Task: estimate the HSE06+SOC result for conduction-band electrons in Ga<sub>5</sub>O<sub>7</sub>(OH) (P6<sub>3</sub>mc, No. 186).
Answer: highest power factor over relaxation time (300 K) 2.2 ×10¹⁰ W/(m K² s), highest power factor over relaxation time (600 K) 6.1 ×10¹⁰ W/(m K² s) and highest power factor over relaxation time (900 K) 11 ×10¹⁰ W/(m K² s)

Task: estimate the r2SCAN+SOC result for conduction-band electrons in Ba<sub>3</sub>CaSn<sub>2</sub>O<sub>6</sub> (barium calcium tin oxide) (P-3m1, No. 164).
Answer: highest power factor over relaxation time (with a coefficient of at least 100 microvolt per K, 300 K) 10 ×10¹⁰ W/(m K² s)

Task: estimate the HSE06+SOC result for positive charge carriers (holes) in AgHg<sub>2</sub>InTe<sub>4</sub> (silver mercury indium telluride) (I-42m, No. 121).
Answer: highest power factor over relaxation time (300 K) 4.8 ×10¹⁰ W/(m K² s), highest power factor over relaxation time (600 K) 14 ×10¹⁰ W/(m K² s) and highest power factor over relaxation time (900 K) 27 ×10¹⁰ W/(m K² s)

Task: estimate the r2SCAN+SOC result for positive charge carriers (holes) in AgBiCr<sub>2</sub>O<sub>8</sub> (silver bismuth chromium oxide) (I-4, No. 82) (remark: The undoped crystal's own electrons and holes change the coefficient by 10 μV/K or more up to 10¹⁹ per cm³ at 900 K, and the second set's often at heavier doping and lower temperature too. Those values hang on the gap, and on giving electrons and holes the same relaxation time. r2SCAN usually makes a gap too narrow. HSE06 gives these bands a gap of 2.28 eV; The holes are so heavy that they may hop rather than move in bands, which the calculation assumes).
Answer: highest power factor over relaxation time (300 K) 11 ×10¹⁰ W/(m K² s), highest power factor over relaxation time (600 K) 14 ×10¹⁰ W/(m K² s) and highest power factor over relaxation time (900 K) 14 ×10¹⁰ W/(m K² s)

Task: estimate the r2SCAN+SOC result for holes in Ba2TiS4 (Pnma).
Answer: highest power factor over relaxation time (300 K) 14 ×10¹⁰ W/(m K² s), highest power factor over relaxation time (600 K) 26 ×10¹⁰ W/(m K² s) and highest power factor over relaxation time (900 K) 29 ×10¹⁰ W/(m K² s)

Task: estimate the HSE06+SOC result for holes in Mg6HfO8 (Fm-3m).
Answer: highest power factor over relaxation time (300 K) 26 ×10¹⁰ W/(m K² s), highest power factor over relaxation time (600 K) 35 ×10¹⁰ W/(m K² s) and highest power factor over relaxation time (900 K) 38 ×10¹⁰ W/(m K² s)

Task: estimate the r2SCAN+SOC result for positive charge carriers (holes) in KDP-type NH<sub>6</sub>AsO<sub>4</sub> (remark: The holes are so heavy that they may hop rather than move in bands, which the calculation assumes).
Answer: highest power factor over relaxation time (300 K) 11 ×10¹⁰ W/(m K² s), highest power factor over relaxation time (600 K) 9.9 ×10¹⁰ W/(m K² s) and highest power factor over relaxation time (900 K) 8.7 ×10¹⁰ W/(m K² s)

Q: What does HSE06+SOC give for conduction-band electrons in CuH<sub>10</sub>C<sub>10</sub>P<sub>2</sub>O<sub>2</sub>I (C2, No. 5)?
A: The highest power factor over relaxation time (300 K) is 6.2 ×10¹⁰ W/(m K² s), the highest power factor over relaxation time (600 K) is 9.2 ×10¹⁰ W/(m K² s) and the highest power factor over relaxation time (900 K) is 11 ×10¹⁰ W/(m K² s).

Q: What does r2SCAN+SOC give for positive charge carriers (holes) in ZnIn<sub>2</sub>Se<sub>2</sub>S<sub>2</sub> (P1, No. 1)?
A: The highest power factor over relaxation time (with a coefficient of at least 100 microvolt per K, 300 K) is 7.5 ×10¹⁰ W/(m K² s).

Q: What does HSE06+SOC give for electrons in GaGeS (R-3m)?
A: The highest power factor over relaxation time (with a coefficient of at least 100 microvolt per K, 300 K) is 1.6 ×10¹⁰ W/(m K² s) and the highest power factor over relaxation time (with a coefficient of at least 100 microvolt per K, 600 K) is 4.6 ×10¹⁰ W/(m K² s).

Task: estimate the r2SCAN+SOC result for conduction-band electrons in SiTeS (P2<sub>1</sub>/c, No. 14).
Answer: highest power factor over relaxation time (300 K) 16 ×10¹⁰ W/(m K² s), highest power factor over relaxation time (600 K) 34 ×10¹⁰ W/(m K² s) and highest power factor over relaxation time (900 K) 52 ×10¹⁰ W/(m K² s)

Q: What does r2SCAN+SOC give for holes in NH4BPO4F (P213) (remark: The holes are so heavy that they may hop rather than move in bands, which the calculation assumes)?
A: The highest power factor over relaxation time (300 K) is 4.4 ×10¹⁰ W/(m K² s), the highest power factor over relaxation time (600 K) is 3.6 ×10¹⁰ W/(m K² s) and the highest power factor over relaxation time (900 K) is 3.0 ×10¹⁰ W/(m K² s).